With r2SCAN meta-GGA, we obtain for Ga₂ZnMgLa (I4̄m2) a states at the Fermi level of 0.28 per eV per atom.

With Stillinger-Weber (force field), we obtain for Hg₅CdS₂Se₄ (P1) (biaxially strained by +1% in the (001) plane, cell otherwise fixed) a lowest optical phonon at the zone centre (negative if imaginary) of 51.37 cm⁻¹.

Calculations on the (1 0 2̄) surface of Cd₈Mg₂Sb₃As₁₇ (C2) with r²SCAN+rVV10 (remark: perhaps lowered by a distortion) yield a surface energy of 0.73 J/m².

Calculations on Pb on the In site (Pb_{In}) in Sn₅In₂Ir₅ (I4mm) (1-in-6 replacement) with HISS (remark: doubtful: the average over energy may be far from the value at the Fermi level itself, and can even change the other way) yield a density of states within about 0.4 eV of the Fermi level of 0.316 states/eV per atom.